Computed values

| compound | space group | system | functional | remark | result |
|---|---|---|---|---|---|
| CsS₃ | No. 2 | hole transport | r2SCAN+SOC | - | max. power factor/τ (T = 300 K) 5.8 ×10¹⁰ W/(m K² s); max. power factor/τ (T = 600 K) 6.5 ×10¹⁰ W/(m K² s) |
| rhombohedral SrSn₂As₂(0001) with a rhombohedral antimony(0001) overlayer | - | - | r2SCAN+rVV10 | - | interfacial work of separation 0.601 J m-2; shortest interatomic distance across the interface 3.34 Å; ΔΦ (Sb relative to SrSn₂As₂) 0.284 eV |
| ZrAu4 | I4/m | - | DFT-PBEsol | - | lowest ω_opt(Γ) (< 0 if imaginary) 80.21 cm^-1 |
| NbRu2Al | Fm-3m | +1.5% uniaxial strain along [111] | DFT-PBEsol | - | DOS near E_F (about ±0.2 eV) 0.078 states/eV per atom; E_strained − E_unstrained 2.935 meV atom⁻¹; tension-positive uniaxial stress 4.379 GPa |
| Ni2V3W(PO4)6 | P1 | - | r2SCAN+U | - | C45 -8.1 GPa; C46 4.5 GPa; C56 5.6 GPa |
| Rb₃KAg₂H₆ | No. 164 | - | DFT-r2SCAN | - | n(Rb 4p) per atom summed over filled states 6.0; rubidium 4p band centre (filled states only, valence band top at zero) -10.92 eV; n(K 3p) per atom summed over filled states 6.0; potassium 3p band centre (filled states only, valence band top at zero) -13.33 eV; n(Ag 4d) per atom summed over filled states 9.9; silver 4d band centre (filled states only, valence band top at zero) -3.12 eV |
| Ba3Ta4O12 | Im-3m | wavelength: 633, thickness: 10 | PBEsol, from the optical spectrum | - | Drude plasma frequency 3.78 eV |
| Pb2Cd2S3Se | R3m | - | DFT-PBEsol | - | average volume per atom 23 Å³ per atom |
| chalcopyrite BeSiAs₂ | - | - | r2SCANh | - | calculated minimum vertical gap between the valence and conduction bands 1.77 eV; ρ 4.12 g/cc; decomposition energy (negative if stable) -123 meV atom⁻¹ |
| W4S5Se3 | P3m1 | at 1 GPa | GFN1-xTB (tight binding) | - | calculated smallest direct gap 0.920 eV |
| SrAg2Al | Cmcm | - | DFT-PBEsol | - | formation enthalpy -0.2 eV/atom |
| WTe₂ (tungsten ditelluride) | No. 194 | - | HSE06+D3 | without LO-TO splitting | highest-frequency Γ mode without LO–TO splitting 264 cm^-1 |
| PuNi3-type NdIr₃ | - | - | DFT-HSE06 | 4f levels left out | calculated energy band gap 0.0 eV |
| SrNi₂Ge₂(001) slab | No. 139 | terminated by half a plane of Sr over Ge | DFT-r2SCAN | - | surface formation energy 1.0 J m-2 |
| SrY₆OsBr₁₂ | No. 148 | - | r2SCAN+rVV10 | - | magnetisation μ_0M 0.037 T; spin polarization P at the Fermi energy -100 % |
| Mn₃Pd₃Au₂ | No. 65 | - | DFT-r2SCAN | - | shear modulus 58.1 GPa; modulus of elasticity in tension 154 GPa; Poisson's ratio (μ) 0.32; ρ 11.8 g/cc; bulk modulus of elasticity 143 GPa; universal anisotropy index A^U 0.68 |
| RuGa₃(111) slab | No. 136 | - | DFT-r2SCAN | - | energy of adsorption of H₂O (r²SCAN meta-GGA) -0.58 eV; energy of adsorption of NH₃ (r²SCAN meta-GGA) -1.00 eV; H₂O adsorption energy minus NH₃ adsorption energy with the r2SCAN meta-GGA functional 0.422 eV |
| BaInAl | No. 12 | - | DFT-r2SCAN | - | average imaginary part of the interband relative permittivity (800–2500 nm) 25 |
| SrMg₄Ni | No. 51 | - | DFT-r2SCAN | - | L* value 87; CIELAB red-green coordinate a* -4; colour coordinate b* -1; C* value in CIELAB color space 4 |
| ZrGa₂/β-Ga₂O₃(001) Schottky junction | - | - | r2SCAN with HSE06 band edges | this method failed its lab check | n-SBH -0.03 eV; p-SBH 4.21 eV |
| La₂PbI₂ | No. 166 | +0.5% biaxial strain parallel to (001) | r2SCAN+rVV10 | doubtful | CBM effective mass 0.38 m₀ |
| Ag5Se2Cl | C2/m | - | r2SCAN0 | - | calculated smallest direct gap 3.312 eV |
| La₂Au₄ZnBi | No. 164 | - | DFT-r2SCAN | - | real part ε_1 of the complex permittivity for 633 nm light 0.78; ε_2 at 633 nm 19 |
| K₃ErSb₂O₆ | No. 164 | - | DFT-r2SCAN | 4f levels left out | E_above_hull 0.0 meV atom⁻¹; ρ 4.68 g/cc; formation energy per atom including spin-orbit coupling -2.191 eV/atom |